Computed values

Q: What does HSE06 hybrid DFT give for Cs₂PbBr₂ClI (I4mm, No. 107) (remark: doubtful: it includes the strain energy of another functional's geometry)?
A: The Cs₂PbBr₃I–Cs₂PbCl₃I mixing energy (I4mm endmembers as reference) is 11.20 meV/atom.